DFT results

Q: What does r2SCAN+rVV10 give for a random alloy of Pb0.938V0.062O [P4/nmm]?
A: The mixing energy is 11.1 meV/atom, the interaction parameter is 0.379 eV per shared site, the density is 9.09 g/cm³ and the volume above Vegard's law is 0.9 %.

Task: estimate the r2SCAN result for a chemically disordered alloy of Zr₀.₅Y₀.₅B₁₂ [Fm3̄m].
Answer: mixing energy -1.3 meV/atom, interaction parameter -0.068 eV per shared site, density 3.54 g/cm³ and volume above Vegard's law 0.0 %

Task: estimate the r2SCAN+rVV10 result for a chemically disordered alloy of ScₓTi₁₋ₓTe (x = 0.75) [P6₃/mmc].
Answer: mixing energy -4.7 meV/atom, interaction parameter -0.051 eV per shared site, density 5.78 g/cm³ and volume above Vegard's law 1.0 %

Q: What does r2SCAN+U give for a random alloy of GdTi0.125Al0.875O3 [Pnma]?
A: The mixing energy is 10.4 meV/atom, the interaction parameter is 0.473 eV per shared site, the net spin moment is 1.37 μB/atom, the density is 7.37 g/cm³ and the volume above Vegard's law is 0.3 %.

Q: What does r2SCAN give for a chemically disordered alloy of CuInₓSc₁₋ₓO₂ (x = 0.233) [R3̄m]?
A: The mixing energy is 10.8 meV/atom, the interaction parameter is 0.242 eV per shared site, the density is 5.03 g/cm³ and the volume above Vegard's law is 0.2 %.

Q: What does r2SCAN give for a chemically disordered alloy of NiₓPt₁₋ₓSi (x = 0.25) [Pnma]?
A: The mixing energy is 5.3 meV/atom, the interaction parameter is 0.056 eV per shared site, the density is 10.96 g/cm³ and the volume above Vegard's law is 0.6 %.

Task: estimate the r2SCAN result for a chemically disordered alloy of BaIrₓRh₁₋ₓIn₂ (x = 0.25) [Cmcm].
Answer: mixing energy 1.2 meV/atom, interaction parameter 0.026 eV per shared site, density 7.79 g/cm³ and volume above Vegard's law 0.1 %

Q: What does r2SCAN+rVV10 give for a chemically disordered alloy of PbₓGe₁₋ₓSe (x = 0.756) [Fm3̄m] (remark: The cell didn't keep the structure that is given, since the atoms of one kind of site moved 0.10 Å together, so its values are those of a distorted form)?
A: The mixing energy is 17.1 meV/atom, the interaction parameter is 0.186 eV per shared site, the density is 7.55 g/cm³ and the volume above Vegard's law is 2.9 %.

Q: What does r2SCAN give for a chemically disordered alloy of YₓSr₁₋ₓSi (x = 0.733) [Cmcm]?
A: The mixing energy is 63.6 meV/atom, the interaction parameter is 0.650 eV per shared site, the density is 4.20 g/cm³ and the volume above Vegard's law is -0.7 %.

Q: What does r2SCAN give for a chemically disordered alloy of ScGe₁₋ₓSiₓ (x = 0.267) [Cmcm]?
A: The mixing energy is 4.2 meV/atom, the interaction parameter is 0.043 eV per shared site, the density is 4.67 g/cm³ and the volume above Vegard's law is 0.0 %.

Task: estimate the r2SCAN+U result for a chemically disordered alloy of Sr₂V₀.₇₃₃Ir₀.₂₆₇O₄ [I4/mmm] (remark: One of its two starts of the spins gave no result, and may have been far lower, so its energies are only upper limits).
Answer: mixing energy -13.3 meV/atom, interaction parameter -0.476 eV per shared site, net spin moment 0.07 μB/atom, density 5.84 g/cm³ and volume above Vegard's law -1.1 %

Task: estimate the r2SCAN result for a chemically disordered alloy of Nb₃Te₀.₂₅Pt₀.₇₅ [Pm3̄n].
Answer: mixing energy 11.7 meV/atom, interaction parameter 0.250 eV per shared site, density 10.81 g/cm³ and volume above Vegard's law 0.1 %

Task: estimate the r2SCAN result for a random alloy of Y1.75Ca0.25Ru2O7 [Fd-3m].
Answer: mixing energy -8.9 meV/atom, interaction parameter -0.449 eV per shared site, net spin moment 0.00 μB/atom, density 6.09 g/cm³ and volume above Vegard's law 0.0 %

Task: estimate the r2SCAN result for a chemically disordered alloy of BeTe₁₋ₓSₓ (x = 0.031) [F4̄3m].
Answer: mixing energy 9.2 meV/atom, interaction parameter 0.616 eV per shared site, density 4.97 g/cm³ and volume above Vegard's law 0.0 %

Task: estimate the r2SCAN result for a chemically disordered alloy of Zr₃Si₀.₂₅As₀.₇₅ [P4₂/n].
Answer: mixing energy -4.2 meV/atom, interaction parameter -0.090 eV per shared site, density 6.74 g/cm³ and volume above Vegard's law 0.0 %

Task: estimate the r2SCAN result for a chemically disordered alloy of (SiₓGe₁₋ₓ)₂ON₂ (x = 0.75) [Cmc2₁].
Answer: mixing energy 6.7 meV/atom, interaction parameter 0.090 eV per shared site, density 3.30 g/cm³ and volume above Vegard's law -0.2 %

Q: What does r2SCAN+rVV10 give for a chemically disordered alloy of AgₓCu₁₋ₓInSe₂ (x = 0.625) [I4̄2d]?
A: The mixing energy is 4.5 meV/atom, the interaction parameter is 0.077 eV per shared site, the density is 5.76 g/cm³ and the volume above Vegard's law is -0.2 %.

Q: What does r2SCAN give for a chemically disordered alloy of Cu₂Hg₀.₂₅Mn₀.₇₅SnS₄ [I4̄2m]?
A: The mixing energy is 1.2 meV/atom, the interaction parameter is 0.050 eV per shared site, the net spin moment is 0.00 μB/atom, the density is 4.70 g/cm³ and the volume above Vegard's law is -0.1 %.

Q: What does r2SCAN give for a chemically disordered alloy of Ta₁₋ₓVₓ (x = 0.75) [Im3̄m]?
A: The mixing energy is 45.0 meV/atom, the interaction parameter is 0.240 eV per shared site, the density is 9.53 g/cm³ and the volume above Vegard's law is 1.2 %.